Calculated properties

## BaPtGa [No. 198]
DFT-r2SCAN results
size of the Ga NMR quadrupolar coupling CQ: 50.0 MHz
highest nuclear quadrupole resonance frequency of gallium: 25.0 MHz

## La₆Ga₂N [No. 12]
DFT-r2SCAN results
size of the N NMR quadrupolar coupling CQ: 0.053 MHz
highest nuclear quadrupole resonance frequency of nitrogen: 0.051 MHz

## CaRuBN [P4/nmm]
DFT-r2SCAN results
size of the Ru NMR quadrupolar coupling CQ: 12.8 MHz
highest nuclear quadrupole resonance frequency of ruthenium: 3.85 MHz
principal component of the electric field gradient at the boron site: -2.29 ×10²¹ V/m²
quadrupole asymmetry parameter for boron: 0.00
size of the B NMR quadrupolar coupling CQ: 2.24 MHz
highest nuclear quadrupole resonance frequency of boron: 1.12 MHz

## Ca₂Mg(NO₃)₆·12H₂O [No. 148]
r²SCAN+rVV10 results
size of the Mg NMR quadrupolar coupling CQ: 3.53 MHz
highest nuclear quadrupole resonance frequency of magnesium: 1.06 MHz
principal component of the electric field gradient at the nitrogen site: 0.43 ×10²¹ V/m²
quadrupole asymmetry parameter for nitrogen: 0.84
size of the N NMR quadrupolar coupling CQ: 0.212 MHz
highest nuclear quadrupole resonance frequency of nitrogen: 0.203 MHz

## TaIrGa [No. 187]
DFT-r2SCAN results
size of the Ga NMR quadrupolar coupling CQ: 55.6 MHz
highest nuclear quadrupole resonance frequency of gallium: 27.8 MHz

## Sc₂ZrCu₄Ge₄ [No. 71]
DFT-r2SCAN results
size of the Zr NMR quadrupolar coupling CQ: 11.5 MHz
highest nuclear quadrupole resonance frequency of zirconium: 3.39 MHz
principal component of the electric field gradient at the copper site: -1.70 ×10²¹ V/m²
quadrupole asymmetry parameter for copper: 0.08
size of the Cu NMR quadrupolar coupling CQ: 9.03 MHz
highest nuclear quadrupole resonance frequency of copper: 4.52 MHz

## Mn₂Ni₃Si [No. 194]
DFT-r2SCAN results
size of the Ni NMR quadrupolar coupling CQ: 11.1 MHz
highest nuclear quadrupole resonance frequency of nickel: 5.59 MHz
principal component of the electric field gradient at the silicon site: -4.33 ×10²¹ V/m²
quadrupole asymmetry parameter for silicon: 0.00

## La₅Ni₂As [No. 140]
DFT-r2SCAN results
size of the As NMR quadrupolar coupling CQ: 25.4 MHz
highest nuclear quadrupole resonance frequency of arsenic: 12.7 MHz